Calculated properties

compound & space group & theory & remark & calculated surface electronic gap from a semilocal exchange-correlation functional [eV] \\
\hline
ZnSb2O6 & P42/mnm & a search for surface states (r²SCAN) & may differ on a face or cut of like energy & 1.03 \\